First-principles data

r2SCAN+rVV10 predicts that MnPRbS<sub>4</sub> in I4/mcm has an electron mass (in the ab plane) of 2.4 m_e and an electron mass (along c) of 0.75 m_e.
r2SCAN with HSE06 band edges predicts that the Os/ZnSe(001) interface (remark: this method failed a lab check: a barrier's change between two contacts on one III–V crystal; this method failed a lab check: a barrier's change between two nitrides or other such compounds on Si or Ge) has an electron barrier of 1.64 eV and a hole barrier of 0.65 eV.